DFT results

| formula | space group | functional | result |
|---|---|---|---|
| hexagonal Na5Li6Mg2 | P6/mmm, #191 | r2SCAN | conventional cell volume 358.7 Å³; number of formula units Z 1 |
| rhombohedral NaIO3 | R3c, #161 | PBEsol | unit cell volume (hexagonal axes, 30 atoms) 458.6 Å³ |
| orthorhombic In4AlP4Sb | Imm2, #44 | PBEsol | conventional cell volume (20 atoms) 517.8 Å³ |
| tetragonal Ir6InAl | P4/mmm, #123 | HSE06 | unit-cell volume 116.8 Å³; number of formula units Z 1 |
| Sr2Al2SiO7 | Cmm2 | r2SCAN | unit-cell volume (48 atoms) 649.4 Å³; volume per atom 13.53 Å³ |
| orthorhombic SrLaZn2Si2 | Pmma, #51 | SevenNet-l3i5 (machine-learned potential) | unit-cell volume (12 atoms) 278.2 Å³; volume per atom 23.18 Å³ |
| monoclinic Zn3STe2 | Cm, #8 | PET-MAD-S 1.6 (machine-learned potential) | cell volume (Z = 4) 607.4 Å³; volume per atom 25.31 Å³ |
| CaTl2SnSe4 | I-42m | BEEF-vdW | cell volume V (16 atoms) 500.4 Å³ |